Calculated properties

Task: estimate the r2SCAN meta-GGA result for MnCoPtGa in F-43m.
Answer: E_above_hull 0.0 meV per atom, cohesive energy 4.65 eV per atom, N(E_F) 0.25 per eV per atom, γ_bare 2.40 mJ/(mol K²), mass per unit volume 11.76 g cm⁻³ and formation enthalpy with spin-orbit coupling -0.518 eV per atom

Task: estimate the r2SCAN meta-GGA result for Ni4RhGa5 in P4/mmm.
Answer: E_above_hull 43 meV per atom, cohesive energy 4.25 eV per atom, N(E_F) 0.39 per eV per atom, γ_bare 9.1 mJ/(mol K²) and mass per unit volume 9.30 g cm⁻³

Task: estimate the r2SCAN meta-GGA result for Sr3Pd2Cu3 in Cmcm.
Answer: E_above_hull 44 meV per atom, cohesive energy 3.46 eV per atom, N(E_F) 0.35 per eV per atom, γ_bare 6.48 mJ/(mol K²) and mass per unit volume 5.76 g cm⁻³

Task: estimate the r2SCAN meta-GGA result for BaYSi4 in Pbam.
Answer: E_above_hull 94 meV per atom, cohesive energy 4.59 eV per atom, N(E_F) 0.41 per eV per atom, γ_bare 5.76 mJ/(mol K²) and mass per unit volume 4.09 g cm⁻³